Q: What does HSE give for Sn2OH2 in C2/m (fixed Sn2OF2 cell)?
A: The calculated minimum direct band gap is 0.859 eV.

Task: estimate the DD-r²SCANH result for LN-type SnZnO3 (uniaxially strained by +4.5% along [1-100]).
Answer: calculated minimum direct band gap 3.850 eV
In the lab, unstrained SnZnO3 (R3c) shows a band gap of 3.4 eV.

Task: estimate the HSE result for AlGaPAs in P3m1 ((0001) biaxial strain, ε = +3%).
Answer: calculated minimum direct band gap 1.546 eV and hole effective mass m_h* harmonically averaged over directions 0.329 mₑ

Q: What does TASK give for a 2D sheet of Ca2SCl2 in R-3m (1L)?
A: The calculated minimum direct band gap is 5.750 eV.

Task: estimate the HSE result for ZnCd2S2Se in Imm2.
Answer: calculated minimum direct band gap 2.161 eV

Q: What does HSE give for Mg4CsP2As in P4/mmm?
A: The calculated minimum direct band gap is 2.123 eV.

Task: estimate the DD-r²SCANH result for CdCu2SiS2Te2 in C2 (uniaxially strained by +1% along [001]).
Answer: calculated minimum direct band gap 1.701 eV

Q: What does RS-DDH+SOC give for scheelite NbLuO4?
A: The calculated minimum direct band gap is 5.947 eV.

Task: estimate the r²SCAN result for LaAcCs2Se4 in P2/m.
Answer: calculated minimum direct band gap 2.655 eV

Task: estimate the r²SCAN+rVV10 result for C2Cl2FNS in P2_12_12_1 ((001) biaxial strain, ε = +3.6%).
Answer: calculated minimum direct band gap 3.966 eV

Q: What does AM05 give for WMoPb2O8 in I-4?
A: The calculated minimum direct band gap is 3.104 eV.

Q: What does HISS give for the (11-20) surface of MgHg2ZnS4 in R3m (6.0 Å film)?
A: The calculated minimum direct band gap is 3.066 eV.

Q: What does GGA-PBEsol give for the (100) surface of LiAuS2 in C2/m (6.7 Å film)?
A: The calculated minimum direct band gap is 1.176 eV.

Task: estimate the GGA-PBEsol result for SrBaLi2Sb2 in P-3m1 (fixed Li2BaCaSb2 cell).
Answer: calculated minimum direct band gap 0.601 eV

Task: estimate the GLLB-SC result for C6Al2Cl10N2S4 in P-1 (at 2 GPa).
Answer: calculated minimum direct band gap 1.481 eV

Q: What does vdW-DF3-opt2 give for BaS in R3m (on the lattice of SrS)?
A: The calculated minimum direct band gap is 2.141 eV.
When unstrained BaS (NaCl type, Fm-3m) is measured, the smallest direct gap is 3.94 eV (single crystal, 2 K, direct gap at X point).